formula & symmetry & theory & refractive index in the long-wavelength limit & ε_∞ & n(589 nm) & static electronic birefringence & optical birefringence at 589 nm & Abbe's number \\
\hline
bromine nitrate (NO3Br) & P2_12_12_1 & r²SCAN+rVV10 shifted to the HSE06 gap & 1.89 & 3.58 & 1.95 & 0.637 & 0.720 & 20 \\